First-principles data

r²SCAN gives TiMnIrSn (space group F$\bar{4}$3m, No. 216) (600 K) a cubic force at classical thermal amplitudes (% of harmonic) of 27, a percentage of the inverse lifetime of heat-carrying phonons due to four-phonon collisions of 15 and a coherence contribution to lattice thermal conductivity in percent of 16.